Calculated properties

tetragonal CoNbTi4 in No. 123 by r2SCAN → E_f -0.07 eV atom⁻¹
K3GaF6 in I4/m by PET-MAD-S 1.6+D3(BJ) (machine-learned potential) → E_f -3.11 eV atom⁻¹
sulvanite NbCu3S4 in No. 215 by revPBE → E_f -0.59 eV atom⁻¹
chalcopyrite GaCuS2 by r2SCAN → E_f -0.71 eV atom⁻¹
monoclinic PtNb2Ta2 in No. 8 by PET-OMat-S (machine-learned potential) → E_f -0.21 eV atom⁻¹
triclinic WV6BiSr4O22 in No. 1 by r2SCAN → E_f -2.72 eV atom⁻¹
monoclinic ordered In0.5Al0.5P0.75Sb0.25 in No. 8 by LDA (remark: doubtful: it includes the strain energy of another functional's geometry) → E_f -0.30 eV atom⁻¹
orthorhombic Hf2AgTeO8 in No. 65 by r2SCAN → E_f -2.23 eV atom⁻¹